We ran DFT (r2SCAN) on NaRb2TlCl6 in R-3 and found that its cell length a is 7.544 Å, its unit-cell edge length c is 17.83 Å, its ρ is 3.465 g cm⁻³ and its mean nearest-neighbour (NN) spacing is 2.761 Å.
We ran DFT (r2SCAN) on BaTa2As2 in I4/mmm and found that its Re(ε) at 633 nm is 6.2 and its imaginary part of the dielectric function at 633 nm is 11.